DFT results

| Compound | Symmetry | Case | measured | Functional | Remark | Result |
|---|---|---|---|---|---|---|
| Rb5O | P4/mbm | spin-orbit: if heavy | - | r2SCAN | - | phonon-limited electrical resistivity at 300 K in the lowest-resistivity direction 6.64 micro-ohm cm; maximum-to-minimum directional resistivity ratio 3.70; r2SCAN Ziman electron-phonon resistivity at 77 K, SOC-corrected where applicable 2.87 micro-ohm cm; temperature coefficient of the phonon-limited resistivity at 300 K (r2SCAN, with any spin-orbit correction) 0.344 % per K; r2SCAN Drude scattering time τ of electrons at 300 K, including any SOC correction 56.9 fs; unscreened plasma frequency (r2SCAN, spin-orbit corrected where applicable) 2.58 eV |
| monoclinic Mo₂P₄O₁₅ | P2₁/c, monoclinic | - | - | r2SCAN+U | - | computed Eg^dir 2.98 eV |
| rhombohedral YHoN₂ | R-3m, rhombohedral | - | - | r2SCAN shifted to the HSE06 gap | 4f levels left out | computed blueshift of the absorption onset from the bandgap 0.46 eV; direct absorption edge (α = 10 μm⁻¹) 1.56 eV; linear absorption coefficient (direct transitions, 589 nm) 19 per μm; ideal solar cell efficiency η (thickness L = 0.5 μm, direct absorption) 19.4 % |
| MoSn3Se8 | P-3m1 | - | - | HSE06 | - | density of states N(E) averaged over approximately EF ± 0.4 eV 0.137 states/eV per atom |
| monoclinic Y₈As₄S₃ | C2/m, monoclinic | - | - | r2SCAN | - | resistivity ρ at 300 K 47.1 micro-ohm cm |
| La3Ga5O12 | Ia-3d | temperature: 300 | - | Boltzmann equation in r2SCAN | - | r2SCAN Boltzmann-equation mean phonon linewidth relative to frequency at 300 K 1.90 % |
| patronite VS₄ | C2/c, monoclinic | - | - | r2SCAN+rVV10 | - | enthalpy of formation -0.66 eV per atom |
| monoclinic Ni₃Ge₄ | C2/m, monoclinic | - | - | r2SCAN | - | rigidity modulus 54.6 GPa; modulus of elasticity 145 GPa; Poisson's ratio ν 0.33; density 7.88 g/cm³; modulus of hydrostatic compression 136 GPa; Ranganathan–Ostoja-Starzewski anisotropy index 1.5 |
| cubic MnBi₂Se₄ | Fd-3m, cubic | - | - | r2SCAN+rVV10 shifted to the HSE06 gap | - | linear absorption coefficient (direct transitions, 589 nm) 0.00 per μm; ideal solar cell efficiency η (thickness L = 0.5 μm, direct absorption) 13.0 % |
| CaScSn | P4/nmm | - | - | r2SCAN | - | Sc 3d PDOS per atom integrated over occupied states 1.8; normalized first moment of the occupied Sc 3d projected density of states about EF -1.33 eV; Sn 5s PDOS per atom integrated over occupied states 1.6; normalized first moment of the occupied Sn 5s projected density of states about EF -7.32 eV; Sn 5p PDOS per atom integrated over occupied states 4.0; normalized first moment of the occupied Sn 5p projected density of states about EF -1.84 eV |
| rhombohedral BiMgLi₃Te | R3m, rhombohedral | - | - | HSE06 | - | computed Eg^dir 1.84 eV |
| tetragonal RhTa | P4/mmm, tetragonal | - | - | r2SCAN | - | V/N 15.6 A^3/atom |
| cubic Co₄ScCa | F-43m, cubic | - | - | r2SCAN | - | bare Drude plasma energy 3.89 eV; lowest bulk plasmon energy 8.90 eV; plasmonic figure of merit −ε′/ε″ at 633 nm 0.33; total solar absorptance of an opaque surface 37 %; T_lum (film thickness 10 nm) 22 %; average interband ε₂ between 800 and 2500 nm 44 |
| orthorhombic UNa₂TeO₇ | Ama2, orthorhombic | - | - | r2SCAN | - | Fröhlich coupling constant α for electrons 13.2; average energy of the polar longitudinal-optic modes 58 meV |
| junction between GaP₀.₁₂₅As₀.₈₇₅ and Ge, (110) orientation, at the in-plane lattice constant of Ge | - | - | - | HSE06 + spin-orbit coupling | this method failed a lab check: barrier for electrons | conduction band offset (second layer relative to the first layer) -0.055 eV |
| In2S3 | R-3c | P on S's site | - | r2SCAN with HSE06 band edges | further charges may be stable | trap level Et − Ev (3+/+) 0.98 eV; trap depth Ec − Et (3+/+) 0.41 eV; trap level Et − Ev (+/-) 1.27 eV; trap depth Ec − Et (+/-) 0.12 eV |
| tetragonal Pd₆CoV | P4/mmm, tetragonal | - | - | r2SCAN | - | d(log moment)/d(log volume) 1.06; modulus of hydrostatic compression 183 GPa |
| trigonal HfPbN₂O₈ | P-3, trigonal | - | - | DD-r2SCANH | - | computed minimum direct energy gap 6.618 eV |
| monoclinic Ag₂F₃ | C2/c, monoclinic | - | - | r2SCAN | - | elastic stiffness C11 52.9 GPa; elastic stiffness C12 46.4 GPa; elastic stiffness C13 58.5 GPa; elastic stiffness C22 79.5 GPa; elastic stiffness C23 67.3 GPa; elastic stiffness C33 114 GPa |
| Rh(111) coating on La₂SiO₅(−101) | - | - | - | r2SCAN+rVV10 | this method failed a lab check: a work of adhesion's change between two substrates | ideal work of separation (W_sep) 1.32 J m-2; work of adhesion Wad (at most 2γ_metal) 1.32 J m-2; equilibrium wetting angle θeq 120 deg |
| LaAgCuZn3 | P-6m2 | - | - | HSE06 | doubtful: it includes the strain energy of another functional's geometry | enthalpy of formation -0.30 eV per atom |
| monoclinic ordered ZrS₁.₂₅Se₀.₂₅Te₀.₅ | Pm, monoclinic | sheet, number of layers: 2 | - | r2SCAN+D3(BJ) | - | cleaving energy 0.32 J m-2 |
| rhombohedral PtBa₄O₆ | R-3c, rhombohedral | (11-20) surface plane, 2 Ba termination above 2 O | - | r2SCAN | - | surface energy 0.72 J m-2 |
| Y4Ga2O9 | P21/c | Mg on Y's site, site 4e at 0.27 0.1 0.8 | - | r2SCAN with HSE06 band edges | - | PL band width W(300 K) for electron capture by the 0 state 0.71 eV |
| Ca3V2O7 | P21 | - | - | r2SCAN+U | - | enthalpy of formation -3.00 eV per atom |
| orthorhombic Sr₄P₂O | Cmce, orthorhombic | - | - | r2SCAN+rVV10 | - | effective hole mass parallel to b 1.4 m_0; hole eff. mass (a direction) 1.5 m_0; effective mass of holes in the c direction 1.5 m_0 |
| cubic AcSCl | F-43m, cubic | +1% isotropic strain within the (111) plane | - | PET-OMat-S (machine-learned potential) | - | lowest Γ-point phonon frequency excluding acoustic modes (imaginary reported as negative) 138.4 cm^-1 |
| orthorhombic Hg₂TeO₃ | Pma2, orthorhombic | - | - | r2SCAN+rVV10 | - | average Hg Bader charge 0.60 e; average Te Bader charge 2.31 e; average O Bader charge -1.17 e |
| orthorhombic Cu₃Te₂S | Cmcm, orthorhombic | - | - | r2SCAN | - | reflectance at 450 nm 24 %; reflectance at 550 nm 30 %; reflectance at 633 nm 36 %; reflectance at 650 nm 36 % |
| tetragonal PrTeCl | P4/nmm, tetragonal | holes | - | HSE06 | - | Seebeck coefficient at 900 K and a carrier concentration of 1e+18 cm⁻³ 614 uV/K; Seebeck coefficient at 900 K and a carrier concentration of 1e+19 cm⁻³ 444 uV/K; Seebeck coefficient at 900 K and a carrier concentration of 1e+20 cm⁻³ 250 uV/K; Seebeck coefficient at 900 K and a carrier concentration of 1e+21 cm⁻³ 101 uV/K |
| CaF2 | Fm-3m | -2.25% uniaxial strain along [111] | unstrained CaF2 (Fm-3m): band gap = 12.6 eV | PBEsol | - | computed band-gap energy 7.25 eV |
| tetragonal Ni₁₄NbHf | P4/mmm, tetragonal | - | - | r2SCAN | - | Ni–Ni nearest-neighbor distance 2.45 Å; shortest Hf–Ni distance 2.54 Å; shortest Nb–Ni distance 2.54 Å |